First-principles data

* C2H12Cl2N8O10Sr (P-1, #2): HSE06 theoretical E_g^dir 6.43 eV, theoretical fundamental gap including spin–orbit effects 6.42 eV
* BaAu2HfSe4 (I222): r2SCAN lowest Γ-point phonon frequency excluding acoustic modes (imaginary reported as negative) 28.55 cm-1
* interface between Ag(001) and Sr-terminated SrHfO3(101): r²SCAN+rVV10 (remark: this method failed a lab check: a work of adhesion's change between two substrates) work of separation (WoS) 0.82 J m-2, adhesion energy W_ad (capped at twice the metal's surface energy) 0.82 J m-2, Young's contact angle 112 deg
* SnGeSiO6 (P312, #149), ε_biax = -4.5% in the (0001) plane, all other strains zero: r2SCAN (remark: without LO-TO splitting) highest phonon wavenumber at q = 0 (without LO–TO splitting) 893 cm-1